DFT results

[BEEF-vdW] ordered Zn0.25Hg0.75S in Amm2, with the lattice vectors of ZnHg3Se4 (remark: without LO-TO splitting): highest Γ-point phonon frequency = 225 cm-1
[DFT (r2SCAN)] Sc4SiSb in C2/c: (ρλ)_max (worst transport axis) = 48.0 ×10⁻¹⁶ Ω m², spin polarization P of the electric current = 1 %